DFT results

We ran r2SCAN on the (201̄) surface plane of Ta₅Se₈ (C2/m, No. 12) (terminated by half a layer of Ta, with Se beneath) and found that its moment within spheres of topmost atoms (Ta) is 0.01 μB. We ran r2SCAN on the (101̄1) surface plane of Ni₃Cu (R3̄m, No. 166) (terminated by half a layer of Cu, with Ni beneath) and found that its moment within spheres of topmost atoms (Ni) is 0.80 μB. We ran r2SCAN on the (101) surface plane of Ti₆In₂N (I4/mmm, No. 139) (Ti-terminated, with Ti₂In beneath) and found that its moment within spheres of topmost atoms (Ti) is 0.74 μB. When the (100) surface plane of MgFe₂O₄ (Cmcm, No. 63) (MgFe₂O₄-terminated, with MgFe₂O₄ beneath) is calculated with r2SCAN+U, the moment within spheres of topmost atoms (Fe) is 3.65 μB. We ran r2SCAN on the (103) surface of Co3Al2Si (P4/mmm) (ending in Co3Al2Si over Co3Al2Si) and found that its moment within spheres of topmost atoms (Co) is 0.99 μB. We ran r2SCAN on the (010) surface plane of BaRuO₄F (P1̄, No. 2) (O-terminated, with O beneath) and found that its moment within spheres of topmost atoms (Ru) is 0.31 μB. We ran r2SCAN+U on the (111̄) surface plane of tavorite Fe(SO₄)F (C2/c, No. 15) (O-terminated, with S, O and 2 O beneath) and found that its moment within spheres of topmost atoms (Fe) is 3.98 μB. When the (110) surface of Ca2MnTa2O8 (C2/c) (ending in CaO over O) is calculated with r2SCAN+U, the moment within spheres of topmost atoms (Mn) is 3.96 μB. We ran r2SCAN on the (100) surface of GdMoO4Cl (C2/m) (ending in O over Cl and Mo) and found that its moment within spheres of topmost atoms (Gd) is 6.88 μB. We ran r2SCAN on the (001) surface plane of YCo₂AsN (Cmcm, No. 63) (terminated by half a layer of YAs, with Co beneath) and found that its moment within spheres of topmost atoms (Co) is 1.62 μB. We ran r2SCAN+U on the (010) surface of SrV4O10 (P-1) (ending in VO2 over O) and found that its moment within spheres of topmost atoms (V) is 0.70 μB. We ran r2SCAN on the (001) surface plane of orthorhombic GdAlO₃ (terminated by 2 O, with O beneath) and found that its moment within spheres of topmost atoms (Gd) is 6.83 μB. We ran r2SCAN on the (110) surface plane of Cu₂MnSiS₄ (Pmn2₁, No. 31) (MnS-terminated, with CuS beneath) and found that its moment within spheres of topmost atoms (Mn) is 4.14 μB. When the (112̄0) surface plane of Ba₄IrO₆ (R3̄c, No. 167) (terminated by 2 Ba, with 2 O beneath) is calculated with r2SCAN, the moment within spheres of topmost atoms (Ir) is 0.44 μB. When the (010) surface plane of Ca₂InOsO₆ (P2₁/c, No. 14) (O-terminated, with O beneath) is calculated with r2SCAN, the moment within spheres of topmost atoms (Os) is 0.59 μB. When the (112̄) surface plane of CaWF₅ (C2/c, No. 15) (terminated by 2 F, with F beneath) is calculated with r2SCAN+U, the moment within spheres of topmost atoms (W) is 1.39 μB.